Task: estimate the PBE+D3(BJ)-ATM result for cubic GaN.
Answer: cell volume 92.46 Å³ and number of atoms in the cell 8

Q: What does DFT (r2SCAN) give for TiMoB₈ (Pmmm)?
A: The cell volume (10 atoms) is 85.00 Å³ and the volume per atom is 8.500 Å³.

Q: What does DFT (r2SCAN) give for Mn₅Al (P3̄m1)?
A: The cell volume is 86.88 Å³, the number of atoms in the cell is 6 and the volume per atom is 14.48 Å³.

Task: estimate the r2SCAN+rVV10 result for KPb₂BiSe₂S₂ (R3̄m).
Answer: cell volume (hexagonal axes) 680.2 Å³ and number of formula units Z 3

Task: estimate the Stillinger-Weber (force field) result for CdHg₃S₂TeSe (Imm2).
Answer: cell volume 888.4 Å³ and number of formula units Z 4

Q: What does DFT (r2SCAN) give for Y₄HfIr₅ (P4/mmm)?
A: The cell volume is 194.3 Å³ and the number of formula units Z is 1.

Task: estimate the r2SCAN+rVV10 result for CsNbMo₂Te₃ (P2₁/m).
Answer: cell volume 418.9 Å³ and number of atoms in the cell 14

Q: What does optB88-vdW give for BaC₂ (C2/m)?
A: The cell volume (12 atoms) is 278.7 Å³ and the volume per atom is 23.23 Å³.